Computed values

* orthorhombic CH7ClCuN2O6 [Pnma]: r2SCAN+U+rVV10 ⟨V_Bader⟩(Cu) 10.3 Å³, ⟨V_Bader⟩(C) 5.3 Å³, ⟨V_Bader⟩(O) 15.7 Å³, ⟨V_Bader⟩(N) 14.7 Å³, ⟨V_Bader⟩(H) 3.7 Å³, ⟨V_Bader⟩(Cl) 5.5 Å³
* monoclinic intermetallic Ba2Ca3Au4 [P21/c]: r²SCAN DOS at EF 0.54 per eV per atom
* ScGa2/AlN(0001): r²SCAN energy per unit interface area 1.58 J m-2
* hexagonal yttrium vanadium oxide YVO3 [P63cm], at 300 kelvin: r2SCAN+U κph ∥ a 10 W/mK, b-axis lattice thermal conductivity 10 W/mK, κL along c 12 W/mK
* rhombohedral francium lanthanum sulfide FrLaS2 [R-3m]: r2SCAN+rVV10 formation energy -2.15 eV per atom
* rhombohedral intermetallic Na6Au2Ga [R-3m]: r²SCAN ρλ product along the least favorable axis 21.6 ×10⁻¹⁶ Ω m²
* hexagonal intermetallic Ca2PdAl3 [P63/mmc], (0001) facet, top layer a half layer of Pd, then Ca: r²SCAN E_vac − EF 2.21 eV
* hexagonal lanthanum platinum arsenide La6PtAs2 [P-62m]: r2SCAN+rVV10 total spin moment (SOC included) 0.58 μB per formula unit
* rhombohedral rubidium sodium gold phosphide RbNa4AuP2 [R-3m]: HSE06 V/N 26.0 A^3/atom
* tetragonal intermetallic YTi4Mn5 [P4/mmm]: PET-OMat-S (machine-learned potential) C44 37.96 GPa, Poisson's ratio (Hill) 0.305, longitudinal wave velocity of the polycrystalline aggregate 4.910 km s⁻¹, speed of sound (shear waves, polycrystal) 2.601 km s⁻¹, Debye temperature from elastic constants 352.4 K
* triclinic Ba7HHf6O21Sc [P1]: r²SCAN elastic shear modulus 98 GPa, Young's modulus of elasticity 244 GPa
* orthorhombic intermetallic Ti2Pd3 [Cmcm]: r²SCAN temperature derivative of thermal pressure in the a direction at 300 K 7.4 MPa/K, compressive thermal stress along b per unit temperature rise in a fixed cell at 300 K 3.2 MPa/K, temperature derivative of thermal pressure in the c direction at 300 K 6.5 MPa/K
* trigonal rubidium potassium mercury fluoride RbKHgF6 [P3m1]: r²SCAN average spin moment ms per Hg site including the moments it induces 2 μB
* 1T-TiS2 [P-3m1], Zr substituting for Ti, 1 in 9: optB88-vdW calculated electronic gap between occupied and empty levels 0.043 eV
* orthorhombic cesium rhenium chloride CsReCl4 [Ama2]: r2SCAN+rVV10 formation energy -1.44 eV per atom
* Rb2Ag2PuSe4 [C2/m]: HSE06 calculated Eg (direct) 0.91 eV
* Sc3ZrAu4 [R-3m]: r²SCAN bulk elastic modulus 120 GPa
* tetragonal KNiPS4 [P42/mnm]: r2SCAN+rVV10 effective mass of holes in the a–b plane 3.9 m0
* orthorhombic calcium zinc oxide Ca2ZnO3 [Immm]: rigid-ion Morse (force field) (remark: without LO-TO splitting) ω_max(Γ) 556 1/cm
* crystalline PtW on amorphous HfO2 with 7 O/nm² between them: r²SCAN (remark: a learned potential made the glass; this method failed its lab check) EWF 5.510 eV
* tetragonal intermetallic Zr2MnZn [P4/mmm]: r²SCAN magnitude of e²qQ/h at the Mn site 2.49 MHz, Mn NQR frequency ν_NQR (highest line) 0.748 MHz, Vzz(Zn) -0.65 ×10²¹ V/m², zinc electric field gradient (EFG) asymmetry parameter 0.00, magnitude of e²qQ/h at the Zn site 1.92 MHz, Zn NQR frequency ν_NQR (highest line) 0.575 MHz
* rhombohedral barium zirconium borate (BaZr(BO3)2) [R-3c]: r²SCAN electron eff. mass (ab plane) 1.2 m0, electron effective mass me* along the c direction 4.1 m0
* tetragonal cesium lead lanthanum fluoride CsPbLaF6 [I4mm]: PBE0 calculated Eg (direct) 7.21 eV, D_calc 5.64 g/cm³, E_hull (compound itself excluded from the hull) 22 meV/atom
* MnIn2F6 [P-1]: r2SCAN+U mean Bader charge on manganese atoms 1.67 e, mean Bader charge on indium atoms 1.56 e, mean Bader charge on fluorine atoms -0.80 e
* triclinic strontium silver indium fluoride SrAg2InF8 [P-1]: r2SCAN with spin–orbit coupling Ag orbital magnetic moment (spin quantization axis along [0.07 1 0.99]) 0.019 μB, Ag orbital magnetic moment (spin quantization axis along [−0.45 1 −0.52]) 0.102 μB
* orthorhombic intermetallic MoNiGa [Imma]: PBEsol softest optical mode frequency at q = 0 (negative if unstable) 88.42 1/cm, electron-phonon coupling constant λ 0.342, electron mean free path at 300 K 5.106 nm
* triclinic intermetallic Ag2Au3Sn2 [P-1]: r²SCAN electronic density of states N(EF) with SO coupling 0.30 per eV per atom
* monoclinic rhodium diarsenide (RhAs2) [P21/c], S_As, crystallographic site 4e, x/a = 0.16, y/b = 0.13, z/c = 0.82: r2SCAN with HSE06 band edges (remark: further charges may be stable) unpaired-electron count n_unp at a net charge of +1 0.00, unpaired-electron count n_unp at a net charge of 0 1
* monoclinic Cs4O17Pu3Si4 [C2/m]: HSE06 calculated Eg 1.22 eV
* trigonal P2SY3 [P-3m1]: r²SCAN ⟨V_Bader⟩(Y) 15.1 Å³, ⟨V_Bader⟩(P) 30.2 Å³, ⟨V_Bader⟩(S) 28.7 Å³
* tetragonal intermetallic MgFeIr6 [P4/mmm]: r²SCAN calculated Eg 0.00 eV
* trigonal AlAs3In5Sb3 [P3m1]: PBEsol softest optical mode frequency at q = 0 (negative if unstable) 23.81 1/cm, lattice thermal conductivity at 300 K, averaged over x, y and z 6.807 W/mK, κL perpendicular to c at 300 K 7.755 W/mK, Tr(κL)/3 at 300 K with zero isotopic mass variance 6.822 W/mK